DFT results

1. (H3O)HSO4 (oxonium hydrogen sulfate) [P2_12_12_1, no. 19]: HSE06 calculated direct gap Eg^dir 8.02 eV, calculated band-gap energy (incl. SOC) 7.98 eV
2. FeCo4Pt8 [C2/m], at 8 GPa: HISS calculated band-gap energy 0.0 eV
3. rock-salt europium monosulfide: r2SCAN+rVV10 reflection dip wavelength λ_dip 570 nm, reflectance at the dip 13 %
4. CaY2ZrO6 [R3, no. 146]: r²SCAN incompressibility 141 GPa
5. TaB2 (tantalum diboride) [I4_1/amd, no. 141]: r²SCAN ε1 at 633 nm -26, imaginary part of the dielectric function at 633 nm 19
6. Ba4AsI2Cl [P2/m, no. 10]: r2SCAN+rVV10 electron occupation of the 5p subshell per barium atom 6.0, centre of gravity of the occupied Ba 5p states with respect to the Fermi energy -14.88 eV, electron occupation of the 4s subshell per arsenic atom 1.8, centre of gravity of the occupied As 4s states with respect to the Fermi energy -10.16 eV, electron occupation of the 4p subshell per arsenic atom 5.0, centre of gravity of the occupied As 4p states with respect to the Fermi energy -2.30 eV
7. Ag3NiBr2F6 [C2/m]: r2SCAN+U net magnetic moment μ 0.0 μB/atom
8. BiSbO4 (bismuth antimonate) [P1, no. 1]: r²SCAN ε∞ (isotropic average) 5.600, directionally averaged long-wavelength refractive index 2.366
9. Pbcn W2C(010) on P63/mmc Zr(10-10): r2SCAN+rVV10 W_sep 5.41 J/m2, shortest interfacial contact distance 2.14 Å, contact potential difference V_CPD 0.882 eV
10. Pb6S5 [C2/m, no. 12]: PBEsol lowest q = 0 optical phonon frequency ν_opt (minus sign if imaginary) 31.15 cm^-1
11. Na13Pb2 [P-1, no. 2], (1-21)-oriented surface: r²SCAN γ_surf 0.3 J/m2
12. Ba6As3O [Cmc2_1, no. 36]: r2SCAN+rVV10 saturation magnetization 0.027 T, P(EF) 71 %
13. LuCuO3 [R3c]: r2SCAN+U formation enthalpy -2.2 eV/atom
14. CaAu4Bi [F-43m, no. 216]: r²SCAN (remark: metallic, and in good metals electrons carry most of the heat) bulk/shear modulus ratio 3.82, longitudinal speed of sound 3.17 km s⁻¹, transverse acoustic velocity 1.40 km s⁻¹, Debye-averaged speed of sound 1.58 km s⁻¹, Debye characteristic temperature 170 K, minimum lattice thermal conductivity 0.43 W m⁻¹ K⁻¹
15. Sc3Sb2Te [P-3m1, no. 164]: LDA density of states within about 0.2 eV of the Fermi energy 0.365 states/eV per atom
16. Mg(NO3)2·6H2O [P2_1/c, no. 14]: r2SCAN+rVV10 elastic stiffness constant C44 4.8 GPa, elastic stiffness constant C55 10.0 GPa, elastic stiffness constant C66 17.7 GPa, elastic stiffness constant C15 -7.9 GPa, elastic stiffness constant C25 -7.2 GPa, elastic stiffness constant C35 0.0 GPa